Computed values

## La2RhPt3Ge4 [P-4m2]
r2SCAN results
site moments (Rh): 0.35 μB